Simulation summary

Formula  Space group  Functional  Result
In5AlN6  P-4m2  revTPSS  computed band gap 0.00 eV
monoclinic C$_{6}$H$_{14}$O$_{5}$  P2$_{1}$  hybrid DFT (HSE06)  computed least direct gap 7.24 eV; computed band gap with spin-orbit coupling 7.17 eV
Li2TeCl6  P-31m  r2SCAN+rVV10  energy of formation -1.38 eV/atom
monoclinic FeY$_{3}$Se  P2$_{1}$/m  DFT (r2SCAN)  electrons outside the atoms per formula unit 0.18
CsReO4  Pnma  DFT (r2SCAN)  gap slope with pressure 16.3 meV/GPa; computed gap slope with log volume -0.26 eV; hydrostatic bulk modulus 15.8 GPa
tetragonal Ba$_{2}$SeO$_{5}$  I4mm  DFT (r2SCAN)  field gradient Vzz (Ba) 6.36 ×10²¹ V/m²; field gradient's asymmetry (Ba) 0.48; quadrupole coupling size (Ba) 36.3 MHz; highest NQR line (Ba) 18.9 MHz; field gradient Vzz (Se) -0.30 ×10²¹ V/m²; field gradient's asymmetry (Se) 0.00
tetragonal Al$_{2}$Ni$_{3}$Ta  P4/mmm  DFT (r2SCAN)  volume 12.5 Å³/atom
tetragonal Sn$_{3}$Pt$_{4}$PdSr$_{2}$  P-4m2  DFT (r2SCAN)  electrons per atom (filled shells, Pd 4d) 9.4; band centre from the Fermi level (filled shells, Pd 4d) -2.40 eV; electrons per atom (filled shells, Pt 5d) 9.2; band centre from the Fermi level (filled shells, Pt 5d) -3.28 eV; electrons per atom (filled shells, Sn 5s) 1.5; band centre from the Fermi level (filled shells, Sn 5s) -7.86 eV